Simulation summary

1. NaAg₂Cl₃ (I4/mmm): hybrid DFT (HSE06) unit cell volume 265.9 Å³, number of atoms in the cell 12
2. Zr₅In₇Ga₅Sn₃ (I4/m): DFT (r2SCAN) unit cell volume (80 atoms) 1666 Å³
3. CsPb₂NpCl₈ (P1̄): r2SCAN+U unit cell volume 413.2 Å³, number of atoms in the cell 12
4. indium(III) nitride (InN) (F4̄3m): r2SCAN+D4 unit cell volume (Z = 4) 123.9 Å³
5. HfMnRu₂ (P4/mmm): DFT (r2SCAN) unit cell volume (4 atoms) 60.95 Å³, volume per atom 15.24 Å³
6. Mn₂VTe₄ (C2/m): DFT (r2SCAN) unit cell volume (14 atoms) 356.9 Å³
7. Li₂Pt₅Zn₅ (Cmm2): DFT-PBEsol unit cell volume (Z = 2) 394.2 Å³, volume per atom 16.42 Å³
8. C₁₈H₈F₂S₂ (P2₁/c): r2SCAN+rVV10 unit cell volume 634.2 Å³, number of formula units Z 2
9. PtPd₂NiSi₄ (Pm): DFT-PBE unit cell volume (8 atoms) 116.0 Å³
10. ScFeO₃ (P4mm): r2SCAN+rVV10 unit cell volume (5 atoms) 59.57 Å³
11. ordered Cs₀.₅Rb₀.₅HgBi (P4mm): HISS+SOC unit cell volume 236.7 Å³, number of atoms in the cell 6
12. CoAs₂O₄ (P2₁): r2SCAN+U unit cell volume 207.5 Å³, number of formula units Z 2
13. potassium aluminate (KAlO₂) (P6₃/mmc): DFT (r2SCAN) unit cell volume (8 atoms) 89.11 Å³
14. MnAl2GeO6 (R3): DFT (r2SCAN) unit cell volume (hexagonal axes) 280.1 Å³, number of atoms in the cell 30
15. TaPt₂ (Fd3̄m): DFT (r2SCAN) unit cell volume 394.1 Å³, number of formula units Z 8
16. orthorhombic PtSi (Pnma): DFT-PBE unit cell volume 123.0 Å³, number of atoms in the cell 8
17. RaHf₃V₈O₂₄ (P1̄): hybrid DFT (HSE06) unit cell volume 518.0 Å³, number of formula units Z 1, volume per atom 14.39 Å³
18. SnSi₅GeC₅ (Cm): PET-OMat-S (machine-learned potential) unit cell volume (24 atoms) 309.0 Å³
19. MgNi2Cl6 (C2/m): r2SCAN+U unit cell volume (Z = 2) 393.5 Å³
20. HfCuSiSb (P4/nmm): DFT (r2SCAN) unit cell volume 144.4 Å³, number of atoms in the cell 8
21. carbon dioxide (CO₂) (R3̄c): r2SCAN+rVV10 unit cell volume (hexagonal axes, 72 atoms) 969.1 Å³
22. ordered In₀.₅Ga₀.₅P₀.₂₅As₀.₇₅ (Pm): DFT (LDA) unit cell volume 191.9 Å³, number of atoms in the cell 8
23. Mn₂SnGe (P6/mmm): DFT (r2SCAN) unit cell volume 415.0 Å³, number of formula units Z 6
24. Cs₂KCrBr₆ (Fm3̄m): hybrid DFT (HSE06) unit cell volume 1462 Å³, number of formula units Z 4
25. Na₄MgHgF₈ (P2/m): r2SCAN+rVV10 unit cell volume 176.5 Å³, number of formula units Z 1, volume per atom 12.61 Å³
26. BaSrPb2O6 (Pmc21): DFT (r2SCAN) unit cell volume 306.2 Å³, number of atoms in the cell 20
27. LaHgF₅ (P6̄m2): DFT (r2SCAN) unit cell volume 104.0 Å³, number of atoms in the cell 7
28. MoSTe (R3m): PBE+D3(BJ) unit cell volume (hexagonal axes) 181.2 Å³, number of formula units Z 3
29. Ta₄VB₆ (Cmmm): DFT (r2SCAN) unit cell volume (Z = 2) 228.0 Å³
30. Na₅As₂H (P4mm): DFT-PBEsol unit cell volume (8 atoms) 176.5 Å³
31. Ga5N3P2 (R3m): PET-OMAD-S (machine-learned potential) unit cell volume (hexagonal axes, 30 atoms) 435.3 Å³
32. Sr₂IrSi₃ (P6/mmm): DFT (r2SCAN) unit cell volume 277.0 Å³, number of atoms in the cell 12, volume per atom 23.08 Å³